Simulation summary

crystal; space group; theory; result
TaSiC2; P63mc; SCAN; unit-cell volume (8 atoms) 97.35 Å³
LaYAgCu; F4̄3m; r2SCAN+SOC; "unit cell volume (16 atoms) 389.2 Å³; volume per atom 24.32 Å³"
AuAg₂Zn; I4/mmm; DFT (r2SCAN); "volume of the unit cell 132.3 Å³; number of formula units Z 2"
BaInSnH; P3m1; DFT (r2SCAN); unit cell volume (Z = 1) 107.3 Å³
CsHgTlCl6; P312; PET-OMAD-S (machine-learned potential); volume of the conventional unit cell (Z = 1) 309.1 Å³
Ag₄AuSn; C2; r2SCAN+SOC; conventional cell volume (12 atoms) 218.2 Å³
Mg₈Ag₆AlSn; I4/mmm; DFT (r2SCAN); "unit cell volume 602.2 Å³; number of formula units Z 2"
PdAu; Imma; MACE-MPA-0 (machine-learned potential); "cell volume V 267.1 Å³; number of formula units Z 8"
Mg₂HfB₃; P3̄m1; DFT (r2SCAN); "conventional cell volume (Z = 2) 154.4 Å³; volume per atom 12.87 Å³"
ZnSe; P63/mmc; DFT-PBE; "unit cell volume (4 atoms) 78.30 Å³; volume per atom 19.58 Å³"
BiTeF; P63mc; r2SCAN+D3(BJ); "unit-cell volume (Z = 2) 162.0 Å³; volume per atom 27.00 Å³"
Cs₂NaAlH₆; Fm3̄m; PET-OMat-S (machine-learned potential); "cell volume 645.5 Å³; number of formula units Z 4"